formula, space group, case, functional, median velocity of phonons carrying heat along the best-conducting direction [km/s], median heat-carrier lifetime in the most thermally conductive direction [ps]
SmO2H2Cl, "Pnma, orthorhombic", at a temperature of 300 K, r²SCAN, 2.3, 6.6